Pt3RhCa2Si4 [P-4m2, #115] by r²SCAN → E_hull 0.0 meV/atom, cohesive energy of the solid 5.57 eV atom⁻¹, electronic DOS g(E_F) 0.31 per eV per atom, band value of the electronic specific heat coefficient 7.3 mJ/(mol K²), mass density 8.58 g/cm³, E_form (SOC) -1.029 eV atom⁻¹
Mo2SrGe2C [P4/mmm, #123] by r²SCAN → E_hull 74 meV/atom, cohesive energy of the solid 5.02 eV atom⁻¹, electronic DOS g(E_F) 0.43 per eV per atom, band value of the electronic specific heat coefficient 6.06 mJ/(mol K²), mass density 7.01 g/cm³